Computed values

Calculations on C9H17NO2 (space group P-1, triclinic) with r²SCAN+rVV10 yield an EFG Vzz (N) of 2.53 ×10²¹ V/m², an EFG asymmetry (N) of 0.21, an absolute value of the nuclear quadrupole coupling constant of nitrogen of 1.25 MHz and a highest zero-field quadrupole resonance frequency of the N nuclei of 1.01 MHz.
With r²SCAN, we obtain for Rh2PdIn3 (space group P4/mmm, tetragonal) an EFG Vzz (Rh) of 1.53 ×10²¹ V/m², an EFG asymmetry (Rh) of 0.00, an EFG Vzz (Pd) of 1.56 ×10²¹ V/m², an EFG asymmetry (Pd) of 0.00, an absolute value of the nuclear quadrupole coupling constant of palladium of 24.9 MHz and a highest zero-field quadrupole resonance frequency of the Pd nuclei of 7.48 MHz.
With r²SCAN, we obtain for PdIrTeO6 (space group P-31c, trigonal) an EFG Vzz (Te) of 7.10 ×10²¹ V/m², an EFG asymmetry (Te) of 0.01, an EFG Vzz (O) of -12.8 ×10²¹ V/m², an EFG asymmetry (O) of 0.36, an absolute value of the nuclear quadrupole coupling constant of oxygen of 7.92 MHz and a highest zero-field quadrupole resonance frequency of the O nuclei of 2.32 MHz.
With r²SCAN, we obtain for ZrNi4B (space group P6/mmm, hexagonal) an EFG Vzz (B) of -0.78 ×10²¹ V/m², an EFG asymmetry (B) of 0.00, an absolute value of the nuclear quadrupole coupling constant of boron of 0.762 MHz and a highest zero-field quadrupole resonance frequency of the B nuclei of 0.381 MHz.